{"compound": "Sr2Cr3Ge2", "space_group": "Pmma", "method": "DFT-PBE", "unit cell volume (14 atoms) [Å³]": 319.9, "volume per atom [Å³]": 22.85}
{"compound": "RuO₃", "space_group": "P4₂/m, no. 84", "method": "DFT-r2SCAN", "unit cell volume [Å³]": 258.6, "number of atoms in the cell": 16}
{"compound": "TiZrSr₂O₆", "space_group": "Fm-3m, no. 225", "method": "rigid-ion Morse (force field)", "unit cell volume [Å³]": 525.8, "number of formula units Z": 4}
{"compound": "Tl3UI7", "space_group": "P1", "method": "r2SCAN+U", "unit cell volume (11 atoms) [Å³]": 526.9, "volume per atom [Å³]": 47.90}
{"compound": "SrAsH", "space_group": "R3m", "method": "PET-OMat-S+D3(BJ) (machine-learned potential)", "unit cell volume (hexagonal axes, 9 atoms) [Å³]": 193.6}
{"compound": "Sr₃Sb₂O₈", "space_group": "R-3m, no. 166", "method": "DFT-PBEsol", "unit cell volume (hexagonal axes, 39 atoms) [Å³]": 612.0}
{"compound": "CdHg2ZnTe2S2", "space_group": "Cm", "method": "rev-vdW-DF2", "unit cell volume [Å³]": 471.0, "number of formula units Z": 2}
{"compound": "AlLa₃Mg₂O₈", "space_group": "Amm2, no. 38", "method": "DFT-PBEsol", "unit cell volume [Å³]": 356.6, "number of formula units Z": 2}
{"compound": "CdMg₄O₅", "space_group": "I4/m, no. 87", "method": "DFT-PBE", "unit cell volume [Å³]": 210.5, "number of atoms in the cell": 20}
{"compound": "ZrSi₃Ge₄", "space_group": "P3m1, no. 156", "method": "DFT-PBE", "unit cell volume [Å³]": 189.8, "number of formula units Z": 1, "volume per atom [Å³]": 23.73}
{"compound": "NbRh3", "space_group": "Pm-3m", "method": "DFT-r2SCAN", "unit cell volume [Å³]": 57.80, "number of formula units Z": 1}
{"compound": "Al₂CoTi₂", "space_group": "I4mm, no. 107", "method": "DFT-HSE06", "unit cell volume (10 atoms) [Å³]": 143.5, "volume per atom [Å³]": 14.35}
{"compound": "PuLiFr₂I₆", "space_group": "Fm-3m, no. 225", "method": "r2SCAN+rVV10", "unit cell volume [Å³]": 1730, "number of atoms in the cell": 40}
{"compound": "Pb₃O₄", "space_group": "Pbam, no. 55", "method": "DFT-r2SCAN", "unit cell volume [Å³]": 238.4, "number of formula units Z": 2}
{"compound": "Ni26Rh2Pd6Pt43Zn", "space_group": "P3", "method": "DFT-r2SCAN", "unit cell volume (Z = 1) [Å³]": 1093}
{"compound": "Ta₂Hf₂Se₇Te", "space_group": "Pm, no. 6", "method": "r2SCAN+D3(BJ)", "unit cell volume [Å³]": 291.0, "number of atoms in the cell": 12, "volume per atom [Å³]": 24.25}